[vdW-DF2] monoclinic Nb2Rb3AsSe11 (Cc): unit cell volume = 2229 Å³, number of formula units Z = 4
[MACE-MPA-0 (machine-learned potential)] Ba2RuNbO6 (P4/mmm): unit cell volume = 140.4 Å³, number of formula units Z = 1
[DFT-PBEsol] Ta2Nb3VAsP5 (Cm): unit cell volume = 369.0 Å³, number of atoms in the cell = 24, volume per atom = 15.38 Å³
[DFT-PBEsol] monoclinic Ni2Co2Ir4Al3Sc5 (Pm): unit cell volume (Z = 1) = 231.4 Å³
[rev-vdW-DF2] trigonal cesium lithium tin chloride (CsLiSnCl6) (P312): unit cell volume (Z = 1) = 290.7 Å³
[r2SCAN+rVV10] trigonal yttrium gold telluride (YAuTe2) (P3m1): unit cell volume = 121.5 Å³, number of atoms in the cell = 4
[SevenNet-0 (machine-learned potential)] Mg2SnSiN4 (Pc): unit cell volume = 200.9 Å³, number of formula units Z = 2
[r2SCAN+rVV10] GePbC2 (P-6m2): unit cell volume (4 atoms) = 70.74 Å³
[PET-OMat-S (machine-learned potential)] trigonal TaSiC2 (P3m1): unit cell volume = 148.6 Å³, number of atoms in the cell = 12
[PET-MAD-S 1.6 (machine-learned potential)] BaCaF4 (Cmcm): unit cell volume = 446.4 Å³, number of formula units Z = 4
[DFT (r2SCAN)] trigonal Y-Ti-Al compound Y2TiAl (P3): unit cell volume = 1457 Å³, number of atoms in the cell = 60
[DFT (r2SCAN)] tetragonal strontium nickel germanide (SrNi2Ge2) (I4/mmm): unit cell volume (10 atoms) = 178.3 Å³